First-principles data

Hg3Se2Te (space group Cc), As_Te defect, 1 in 6 by r2SCAN => substitution energy 1.03 eV